First-principles data

ordered CuS₀.₅Te₀.₅ in I4̄2d, no. 122 | GGA-PBEsol | unit cell volume: 323.0 Å³ | number of atoms in the cell: 16
InBa₂O₃Cl in P4/nmm, no. 129 | HSE | cell volume (14 atoms): 270.1 Å³
PdMgTe in F4̄3m, no. 216 | PET-MAD-S 1.6 (machine-learned potential) | volume of the unit cell: 259.5 Å³ | number of formula units Z: 4
RuCuCo in P3m1 | GGA-PBEsol | unit-cell volume: 71.94 Å³ | number of formula units Z: 2